DFT results

BaHf(BO3)2 (No. 167), F substitutional on O (FO), in the growth that favours it most; r2SCAN with HSE06 band edges (remark: further charges may be stable); energy of formation for net charge +1 with the electron chemical potential at the VBM: -2.69 eV; energy of formation for net charge 0 with the electron chemical potential at the VBM: 2.48 eV; energy of formation for net charge -1 with the electron chemical potential at the VBM: 6.85 eV
RbAuSe (Cmcm), interstitial H, in the growth that favours it most; r2SCAN+rVV10 with HSE06 band edges; energy of formation for net charge +1 with the electron chemical potential at the VBM: 0.97 eV; energy of formation for net charge 0 with the electron chemical potential at the VBM: 2.08 eV; energy of formation for net charge -1 with the electron chemical potential at the VBM: 3.27 eV
Cu2WO4 (No. 2), H interstitial defect (H_i), in the growth that favours it most; r2SCAN with HSE06 band edges; energy of formation for net charge +1 with the electron chemical potential at the VBM: 0.10 eV; energy of formation for net charge 0 with the electron chemical potential at the VBM: 1.53 eV; energy of formation for net charge -1 with the electron chemical potential at the VBM: 3.14 eV
In8As7P (No. 216), P vacancy (VP), in the growth that favours it most; r2SCAN+rVV10 with HSE06 band edges (remark: further charges may be stable); energy of formation for net charge +1 with the electron chemical potential at the VBM: 1.48 eV; energy of formation for net charge 0 with the electron chemical potential at the VBM: 2.00 eV